DFT results

## Zn2Rb2Cs4O5 [C2/m, No. 12]
HSE results
calculated Eg^dir: 3.16 eV
calculated band gap in the presence of spin-orbit coupling: 3.03 eV

## Pm-3m Pd3Sn(111) on R-3m B13C2(0001)
r2SCAN+rVV10 results
work of separation: 3.62 J m⁻²
d_min (film–substrate): 2.11 Å
contact potential Vc: -0.550 eV